Simulation summary

r2SCAN+SOC run on ordered Ti3ZnAl0.5In1.5 (I4mm) finished: DOS near E_F (about ±0.4 eV) = 0.833 states/eV per atom
r2SCAN run on Nb2Co4AlGa (P4/mmm), P4/mmm order with 67% unlike pairs finished: DOS near E_F (about ±0.4 eV) = 0.403 states/eV per atom, spin polarization around the Fermi energy = 82.04 %, maximum atom-resolved spin moment = 1.171 Bohr magnetons, energy per atom referenced to the P4/mmm-ordered phase with 100% unlike pairs = 164.0 meV atom⁻¹
SG4 run on TiNbMo2 (Fm-3m), neutral niobium vacancy defect, supercell of 32 atoms finished: DOS near E_F (about ±0.4 eV) = 1.062 states/eV per atom
rSCAN run on TiAl2 (I4/mmm) finished: DOS near E_F (about ±0.4 eV) = 0.576 states/eV per atom